Computed values

monoclinic BiCuSc2Mo6O24(001) (P21), on: anion
functional: r2SCAN meta-GGA
H adsorption energy at an anion site: -2.06 eV